First-principles data

| Crystal | Space group | Functional | Result |
|---|---|---|---|
| ZnThTa2O8 | P2 | DFT-r2SCAN | conventional cell volume (12 atoms) 152.4 Å³; volume per atom 12.70 Å³ |
| CsHBr2 | I4/mcm, tetragonal | r2SCAN+rVV10 | unit cell volume 533.8 Å³; number of atoms in the cell 16 |
| Ba2TiZrO6 | P4/mmm, tetragonal | rigid-ion Morse (force field) | volume of the unit cell 138.5 Å³; number of formula units Z 1; volume per atom 13.85 Å³ |
| Hf2N | Pnnm | DFT-r2SCAN | unit cell volume 91.90 Å³; number of atoms in the cell 6 |
| CdMgC2S6 | R-3, rhombohedral | DFT-r2SCAN | unit-cell volume (hexagonal axes) 576.8 Å³; number of formula units Z 3; volume per atom 19.23 Å³ |
| MgTe2O5 | Pbcn | DFT-r2SCAN | conventional cell volume (Z = 4) 466.9 Å³ |
| Co2As | Pnma, orthorhombic | DFT-PBEsol | unit cell volume (12 atoms) 136.3 Å³ |
| Cu7Au6 | R-3m, rhombohedral | DFT-r2SCAN | unit cell volume (hexagonal axes) 558.5 Å³; number of formula units Z 3 |
| BiSb3S3Te3 | Cm | PBE+D3(BJ) | cell volume 556.7 Å³; number of formula units Z 2; volume per atom 27.84 Å³ |
| RuNF2 | C2/c | r2SCAN+rVV10 | conventional cell volume (64 atoms) 727.0 Å³ |
| Cs2ZnBr4 | Pnma, orthorhombic | r2SCAN+rVV10 | unit cell volume (Z = 4) 1029 Å³; volume per atom 36.75 Å³ |
| AgLiTa2S6 | Cmmm, orthorhombic | MACE-MPA-0 (machine-learned potential) | volume of the unit cell 413.9 Å³; number of formula units Z 2 |
| LiBiS | P2_1/m, monoclinic | optB88-vdW | unit cell volume (Z = 2) 154.2 Å³ |
| TiNi2Al | Fm-3m, cubic | DFT-PBEsol | unit cell volume (16 atoms) 198.0 Å³; volume per atom 12.37 Å³ |
| In4GaAlAs6 | Cm, monoclinic | DFT-r2SCAN | unit cell volume (Z = 2) 635.6 Å³ |
| LuBiAl2O6 | Fm-3m, cubic | DFT-PBEsol | unit cell volume (Z = 4) 405.0 Å³ |